First-principles data

At the DFT (r2SCAN) level, TiNiIn5 in P4/mmm shows a Drude plasma frequency of 2.78 eV, a vF,rms of 4.38 ×10⁵ m/s, a resistivity–mean free path product (ρλ) of 29.8 ×10⁻¹⁶ Ω m², a lowest plasma frequency ωp of 2.17 eV, a largest principal plasma frequency of 3.03 eV and a product of bulk resistivity and mean free path (ρ0λ) along the optimal axis of 25.4 ×10⁻¹⁶ Ω m².
At the DFT (r2SCAN) level, Bi14O16(SeO4)5 in C2 shows a C46 of -0.7 GPa.
According to DFT (r2SCAN), Sr2CaPtO6 in P21/c (at 600 K) has a lattice thermal conductivity of 1.4 W/m·K, a lattice thermal conductivity κl in the absence of isotopic disorder of 1.4 W/m·K, a polycrystalline lattice thermal conductivity (100 nm grain size) of 1.2 W/m·K, a lattice thermal diffusivity of 0.50 mm²/s, a constant-volume heat capacity of 2.83 MJ/(m³ K) and a heat-capacity-weighted anharmonic linewidth (% of frequency) of 6.8.
According to SevenNet-l3i5 (machine-learned potential), tetragonal Al₃Co₂Nb in P4/mmm, tetragonal has an enthalpy of formation of -0.53 eV per atom.
At the DFT (r2SCAN) level, monoclinic LaMg₃Pt in P2₁/m, monoclinic shows a La-5d N(EF) per eV per La atom of 0.85, a La-4f N(EF) per eV per La atom of 0.10 and a Pt-5d N(EF) per eV per Pt atom of 0.12.
According to DFT (r2SCAN), Mn2Ni3Zn in P-3m1 has a mean atomic volume of 12.1 Å3/atom.
According to DFT (PBEsol), Sc6CoNi3Zn2 in I4mm (+0.8% biaxial strain in the (001) plane) (remark: without LO-TO splitting) has a highest Γ-point phonon frequency of 278 cm^-1.
According to r2SCAN with HSE06 band edges, an O self-interstitial (Oᵢ) in M-type LuO₄Ta in C2/c, monoclinic (at the defect's most favorable μ limit) (remark: further charges may be stable) has a ΔHf (EF = E_VBM + Eg/2) of 2.71 eV.
At the DFT (r2SCAN) level, tetragonal Ca₈P₅Se in I-4, tetragonal shows a C11 of 107 GPa, a C12 of 25.4 GPa, a C13 of 24.2 GPa, a C33 of 107 GPa, a C44 of 25.0 GPa and a C66 of 25.0 GPa.
According to r2SCAN with HSE06 band edges, the Si(001)/Ti₅Si₃ interface, with Au segregated at the interface (remark: this method failed its lab check) has a Schottky barrier to the conduction band of 0.39 eV and a Schottky barrier to the valence band of 0.73 eV.
According to HSE06+D3(BJ), monoclinic Pt₃S₄Se₂ in C2/m, monoclinic has a theoretical bandgap energy of 0.26 eV.
At the MGGAC level, KIrSe2 in R3m shows a harmonic average of the effective mass of holes over crystal directions of 1.141 m₀.
According to DFT (r2SCAN), the (110) surface plane of tetragonal C₂NbTi in P4/mmm, tetragonal (top layer C2NbTi, then C2NbTi) has an outward displacement of the outermost Nb atoms relative to the slab centre of -0.12 angstrom, an outward displacement of the outermost C atoms relative to the slab centre of 0.02 angstrom and an outward displacement of the outermost Ti atoms relative to the slab centre of -0.12 angstrom.
At the r2SCAN+rVV10 level, tetragonal InSe₂Sn in I4mm, tetragonal shows an indium 5s occupation number per atom of 1.3, a DOS-weighted average of E − EF over occupied In 5s states of -5.07 eV, an indium 5p occupation number per atom of 1.5, a tin 5s occupation number per atom of 1.7, a DOS-weighted average of E − EF over occupied Sn 5s states of -6.94 eV and a tin 5p occupation number per atom of 1.9.
According to r2SCAN+U, monoclinic Mn₂Nb₃O₁₂V in Pc, monoclinic has a theoretical bandgap energy of 1.27 eV.
At the DFT (r2SCAN) level, trigonal HfO₉Rh₂Sr₄ in P321, trigonal shows a c-axis hole mass mh,c of 3.6 m₀.